Ni3Co in P-6m2 was studied in DFT (LDA), where its total spin moment equals 3.42 μB per formula unit.
Rb3LuI6 in C2 was studied in r2SCAN+rVV10, where its total spin moment equals 0.00 μB per formula unit.
Within DFT-r2SCAN, AmBaF5 in C2/c is found to have a total spin moment of 0.00 μB per formula unit.
Tl2NiCoCl6 in P2/m was studied in r2SCAN+U+rVV10, where its total spin moment equals 0.00 μB per formula unit.
Ag8Se in I4/mmm was studied in r2SCAN+rVV10, where its total spin moment equals 0.00 μB per formula unit.
magnesium oxalate in P21/c was studied in r2SCAN+rVV10, where its total spin moment equals 0.00 μB per formula unit.
Within PBEsol+SOC, Mn3MgSSe3 in P3m1 (remark: another spin order may be lower) is found to have a total spin moment of 14.95 μB per formula unit.
Within DFT-r2SCAN, VZrTbO6 in C2 (remark: 4f moments left out) is found to have a total spin moment of 0.00 μB per formula unit.
Within DFT-r2SCAN, Hf2Cu2O5 in C2/c is found to have a total spin moment of 0.00 μB per formula unit.
Within DFT-r2SCAN, silver bismuth telluride in R3m is found to have a total spin moment of 0.00 μB per formula unit.
Within DFT-r2SCAN, Y6N7 in Cm (remark: the magnetic order is undecided) is found to have a total spin moment of 0.95 μB per formula unit.
Within DFT-PBE, ferric arsenate in Pc is found to have a total spin moment of 0.00 μB per formula unit.
Within DFT-r2SCAN, YCu6In6 in Immm is found to have a total spin moment of 0.00 μB per formula unit.
Be4Te3Se in Pmn21 was studied in DFT-HSE06, where its total spin moment equals 0.00 μB per formula unit.
Within DFT-r2SCAN, NiMn2NbAs2 in Pmc21 is found to have a total spin moment of 0.00 μB per formula unit.
LiAuAs2I8 in P1 was studied in DFT-r2SCAN, where its total spin moment equals 0.00 μB per formula unit.
Cd3Pd4Sc in I4/mmm was studied in DFT-r2SCAN, where its total spin moment equals 0.00 μB per formula unit.
Cd3AuPt2 in P4/mmm was studied in DFT-r2SCAN, where its total spin moment equals 0.00 μB per formula unit.
Within r2SCAN+U+rVV10, NaNi2AlO6 in Cc is found to have a total spin moment of 0.00 μB per formula unit.
Within DFT-r2SCAN, V2ZrN3 in Immm is found to have a total spin moment of 0.00 μB per formula unit.
Within r2SCAN+rVV10, Au2HgS2 in Cmce is found to have a total spin moment of 0.00 μB per formula unit.
BiTiZr in I4/mmm was studied in DFT-r2SCAN, where its total spin moment equals 0.00 μB per formula unit.
Zr14N19 in Cmcm was studied in DFT-r2SCAN, where its total spin moment equals 0.00 μB per formula unit.
Al2PdFe2B2 in Cmmm was studied in DFT-r2SCAN (remark: other calculations of this phase find no net moment), where its total spin moment equals 3.07 μB per formula unit.